At the r²SCAN level, ErHgTl [P6$_{3}$mc, #186] shows a cell volume V (6 atoms) of 149.5 Å³. At the HSEsol level, Cs$_{10}$NbAsS$_{8}$Cl$_{4}$ [Imm2, #44] shows a cell volume V of 1877 Å³ and a number of atoms in the cell of 48. According to r²SCAN, Sc$_{5}$ZrCo$_{4}$ [P4/mmm, #123] has a cell volume V (10 atoms) of 172.0 Å³. At the r²SCAN+rVV10 level, MgGa$_{2}$GeN$_{4}$ [Pmn2$_{1}$, #31] shows a cell volume V of 183.5 Å³ and a number of formula units Z of 2.